Computed values

formula & symmetry & functional & remark & result \\
\hline
Ga$_{3}$Al$_{4}$P$_{6}$Bi & R3m, #160 & r2SCAN meta-GGA & - & unit cell volume (hexagonal axes, Z = 3) 914.8 Å³ \\
LiTi$_{2}$N$_{3}$ & Immm, #71 & r2SCAN meta-GGA & - & unit cell volume 111.5 Å³; number of atoms in the cell 12 \\
Ca4Ag3PdZn2 & C2 & DFT (PBEsol) & - & unit cell volume (Z = 2) 448.1 Å³ \\
YbAg$_{8}$ & I4$_{1}$/amd, #141 & r2SCAN meta-GGA & - & unit cell volume (Z = 4) 695.2 Å³ \\
Zn(CN)$_{2}$ & P4$_{2}$nm, #102 & HSE06 hybrid DFT & - & unit cell volume 209.2 Å³; number of atoms in the cell 10 \\
Y$_{5}$Ir$_{4}$Pd & P4/mmm, #123 & r2SCAN meta-GGA & - & unit cell volume (10 atoms) 202.2 Å³ \\
U2Pd2In & P4/mbm & r2SCAN meta-GGA & - & unit cell volume (Z = 2) 228.0 Å³; volume per atom 22.80 Å³ \\
Sc3In3AlN7 & Cm & MACE-MPA-0 (machine-learned potential) & - & unit cell volume 328.5 Å³; number of atoms in the cell 28; volume per atom 11.73 Å³ \\
Ti$_{2}$Al$_{2}$N & P$\bar{3}$m1, #164 & DFT (PBEsol) & - & unit cell volume (Z = 1) 67.70 Å³ \\
Sn3HgSeTe3 & Amm2 & r2SCAN meta-GGA & - & unit cell volume (16 atoms) 504.5 Å³ \\
Cs$_{2}$HgGeSe$_{4}$ & I$\bar{4}$2m, #121 & r2SCAN meta-GGA & - & unit cell volume 531.5 Å³; number of atoms in the cell 16 \\
Fe4Co2Ni2C & I4/mmm & r2SCAN meta-GGA & - & unit cell volume (18 atoms) 196.4 Å³ \\
Mn$_{4}$Co$_{5}$ & I4/mmm, #139 & r2SCAN meta-GGA & - & unit cell volume (18 atoms) 218.8 Å³ \\
Ta$_{3}$Mo$_{4}$ & R3m, #160 & DFT (PBEsol) & - & unit cell volume (hexagonal axes, Z = 3) 340.5 Å³ \\
CrB$_{3}$S$_{6}$ & P6$_{3}$/m, #176 & r2SCAN meta-GGA & - & unit cell volume (Z = 2) 394.2 Å³ \\
K$_{2}$Na$_{2}$OICl & I4mm, #107 & DFT (PBEsol) & doubtful: it relaxed to a cell whose proportions differ from the given one's by over 8% & unit cell volume 394.8 Å³; number of formula units Z 2 \\
NaPt$_{2}$B$_{2}$ & Fddd, #70 & r2SCAN meta-GGA & - & unit cell volume 595.2 Å³; number of atoms in the cell 40; volume per atom 14.88 Å³ \\
RbLi2BaSe4 & I4mm & PET-OMat-S (machine-learned potential) & - & unit cell volume 426.2 Å³; number of atoms in the cell 16 \\
BaSrCa$_{2}$Zn & P4/mmm, #123 & r2SCAN meta-GGA & - & unit cell volume (Z = 1) 225.2 Å³ \\
rock-salt LiCl & - & B3LYP & - & unit cell volume (8 atoms) 138.7 Å³ \\
CoGe$_{2}$ & I4/mcm, #140 & DFT (PBEsol) & - & unit cell volume 162.5 Å³; number of formula units Z 4; volume per atom 13.54 Å³ \\
Hf2MoWO10 & Cm & r2SCAN+rVV10 & - & unit cell volume (28 atoms) 372.6 Å³ \\
Zn$_{2}$CdPb & F$\bar{4}$3m, #216 & DFT (PBEsol) & - & unit cell volume 333.8 Å³; number of atoms in the cell 16 \\
L12 Ni$_{3}$Pd & - & HSE06 hybrid DFT & - & unit cell volume 51.01 Å³; number of formula units Z 1 \\
Rb$_{5}$Li$_{6}$B$_{11}$O$_{22}$ & C2, #5 & revPBE & - & unit cell volume 1183 Å³; number of atoms in the cell 88; volume per atom 13.44 Å³ \\
CoPtNi$_{2}$ & Cmmm, #65 & PET-OMat-S (machine-learned potential) & - & unit cell volume 97.83 Å³; number of atoms in the cell 8 \\
antiperovskite Mn3InC & Pm-3m & WC & doubtful & unit cell volume (5 atoms) 58.13 Å³ \\
CaGe$_{2}$P$_{2}$ & C2/m, #12 & r2SCAN+rVV10 & - & unit cell volume 204.1 Å³; number of atoms in the cell 10 \\
half-Heusler HfCoBi & - & r2SCAN meta-GGA & - & unit cell volume (Z = 4) 232.7 Å³ \\
YSn$_{2}$ & I4$_{1}$/amd, #141 & r2SCAN+SOC & - & unit cell volume (12 atoms) 342.5 Å³ \\
Os$_{2}$AlInO$_{8}$ & P$\bar{1}$, #2 & MACE-MPA-0 (machine-learned potential) & - & unit cell volume 133.5 Å³; number of atoms in the cell 12 \\
FeAl$_{2}$B$_{2}$ & P4/mbm, #127 & SevenNet-0 (machine-learned potential) & - & unit cell volume (10 atoms) 95.17 Å³ \\